a search for surface states (r2SCAN) run on Zn2SiO4-III [Pnma], face: (2 1 0), atoms: as cut finished: theoretical energy range of the band gap covered by surface states = 1.05 eV, theoretical in-gap extent of occupied surface states above the bulk VBM = 0.53 eV, theoretical extent of unoccupied surface states into the band gap = 0.51 eV
a search for surface states (r2SCAN+rVV10) run on InCdAgS3 [Cc] finished: theoretical energy range of the band gap covered by surface states = 0.01 eV, theoretical in-gap extent of occupied surface states above the bulk VBM = 0.01 eV, theoretical extent of unoccupied surface states into the band gap = 0.00 eV
a search for surface states (r2SCAN) run on SnCaN2 [Fd-3m], face: (1 0 0) finished: theoretical energy range of the band gap covered by surface states = 0.52 eV, theoretical in-gap extent of occupied surface states above the bulk VBM = 0.24 eV, theoretical extent of unoccupied surface states into the band gap = 0.29 eV